{"formula": "Nb6AlSb", "sg": "Pm-3", "xc": "r2SCAN meta-GGA", "unscreened plasma energy of free electrons [eV]": 3.21, "lowest plasmon [eV]": 19.21, "sunlight absorbed by an opaque piece [%]": 39, "daylight through a 10 nm film [%]": 18, "mean interband ε2 from 800 to 2500 nm": 51}
{"formula": "half-Heusler NiTbSb", "xc": "r2SCAN meta-GGA", "remark": "without LO-TO splitting", "highest zone-center phonon frequency [cm-1]": 172}
{"formula": "Nb5TaC6", "sg": "C2/m", "xc": "r2SCAN meta-GGA", "width of hyperbolic range [eV]": 0.00, "mean interband ε2 from 800 to 2500 nm": 17}
{"formula": "Nb3TiN4", "sg": "Pm-3m", "case": "(100) surface", "xc": "r2SCAN meta-GGA", "surface energy [J/m2]": 1.24}
{"formula": "Ta2ZrB4", "sg": "Immm", "xc": "r2SCAN meta-GGA", "reflectance (450 nm) [%]": 46, "reflectance (550 nm) [%]": 52, "reflectance (633 nm) [%]": 53, "reflectance (650 nm) [%]": 53}
{"formula": "GeSe2O6", "sg": "P2_1/c", "case": "at 300 K", "xc": "r2SCAN meta-GGA", "cubic forces at classical thermal displacements percent of harmonic": 14, "four phonon percent of heat carrying phonons scattering": 6, "tunnelling percent of conductivity": 2}
{"formula": "Mn2MgO8", "sg": "P-3m1", "case": "nanosheet, 1 layer", "xc": "PET-OMat-S+D3(BJ) (machine-learned potential)", "cleavage energy [J/m2]": 0.19}
{"formula": "AuOF", "sg": "R-3", "case": "electrons as charge carriers", "xc": "r²SCAN + SOC", "highest power factor over relaxation time (300 K) [×10¹⁰ W/(m K² s)]": 8.7, "highest power factor over relaxation time (600 K) [×10¹⁰ W/(m K² s)]": 13, "highest power factor over relaxation time (900 K) [×10¹⁰ W/(m K² s)]": 15}
{"formula": "SrSn(010) (Cmcm)/indium monoselenide (0001) (P-6m2)", "xc": "r²SCAN+rVV10", "remark": "this method failed a lab check: work of separation", "work of separation [J/m²]": 0.73}
{"formula": "CuRh8", "sg": "I4/mmm", "case": "at 16 GPa", "xc": "r2SCAN meta-GGA", "density of states within about 0.2 eV of the Fermi level [states/eV per atom]": 1.515}
{"formula": "Ba6SnNb4O18", "sg": "R-3m", "case": "(10-17) surface, ending in BaO over O, BaO, BaO and Ba, from the bulk band edges", "xc": "HSE06 hybrid DFT", "surface electron affinity [eV]": 0.53}
{"formula": "HgCu2GeSeS3", "sg": "Cm", "case": "(11-1) surface", "xc": "r2SCAN meta-GGA", "surface energy [J/m2]": 0.43}
{"formula": "PdHf2Si2", "sg": "P4/mbm", "xc": "r2SCAN meta-GGA", "mean Bader basin volume (Hf) [Å³]": 14.0, "mean Bader basin volume (Pd) [Å³]": 20.1, "mean Bader basin volume (Si) [Å³]": 17.0}
{"formula": "AgAl3As2Te2", "sg": "P-4m2", "case": "(001) surface, ending in half a plane of Ag over Te", "xc": "r²SCAN+rVV10", "outer atoms move out from slab middle (Ag) [Å]": -1.14}
{"formula": "Al2AuHf6", "sg": "P-62m", "xc": "r2SCAN meta-GGA", "permittivity at 633 nm (ε1)": 7.5, "permittivity at 633 nm (ε2)": 23}
{"formula": "Ba5PtSe4", "sg": "I4/mmm", "xc": "r²SCAN+rVV10", "remark": "without LO-TO splitting", "highest zone-center phonon frequency [cm-1]": 154}
{"formula": "PtAl7Fe8", "sg": "Fd-3m", "case": "far pair", "xc": "DFT-LDA", "density of states within about 0.4 eV of the Fermi level [states/eV per atom]": 1.277, "spin polarisation near the Fermi level [%]": -33.68, "net spin moment of the cell [μB]": 7.931, "largest spin moment on one atom [μB]": 0.999}
{"formula": "Sn2Co", "sg": "C2/m", "xc": "r2SCAN meta-GGA", "shear modulus [GPa]": 30.9, "Young's modulus [GPa]": 79.0, "Poisson ratio": 0.28, "density [g/cm³]": 8.04, "hydrostatic bulk modulus [GPa]": 54.9, "universal anisotropy index": 2.5}
{"formula": "AlGaZn2Zr2", "sg": "P-6m2", "xc": "DFT (PBEsol)", "lowest optical phonon at the zone centre (negative if imaginary) [cm⁻¹]": 65.07}
{"formula": "orthorhombic PtSi", "sg": "Pnma", "case": "substitutional Ag impurity at the Si site (Ag_{Si}), 1 in 16", "xc": "r2SCAN meta-GGA", "density of states within about 0.4 eV of the Fermi level [states/eV per atom]": 0.206}
{"formula": "GaIr4Sc5", "sg": "P4/m", "xc": "r2SCAN meta-GGA", "net magnetic moment [μB/atom]": 0.00}
{"formula": "SmRbO2", "sg": "R-3m", "case": "substitutional N impurity at the O site (N_{O})", "xc": "r²SCAN with HSE06 band edges", "unpaired electrons (charge +2)": 1, "unpaired electrons (charge +1)": 2, "unpaired electrons (charge 0)": 1, "unpaired electrons (charge -1)": 0.00}
{"formula": "Mo2C", "sg": "P-3m1", "xc": "DFT-LDA", "density of states within about 0.2 eV of the Fermi level [states/eV per atom]": 0.473, "mean Fermi velocity [10⁵ m/s]": 6.346}
{"formula": "Ni5Pu", "sg": "P6/mmm", "xc": "r²SCAN+SOC", "remark": "doubtful: the run may have ended in a false, metastable or unconverged electronic or spin state", "net magnetic moment [μB/atom]": 0.99}